First-principles data

| compound | symmetry | theory | electron effective mass mn* (density of states) [mₑ] | NC (300 K) [cm^-3] | splitting between the lowest and second-lowest conduction bands [eV] | hole effective mass [mₑ] | valence band DOS mass [mₑ] | valence band effective density of states Nv at 300 K [cm^-3] |
|---|---|---|---|---|---|---|---|---|
| Li4RaB2N4 | C2/c, no. 15 | r2SCAN | 0.53 | 9.6e+18 | 0.73 | 1.5 | 1.9 | 6.7e+19 |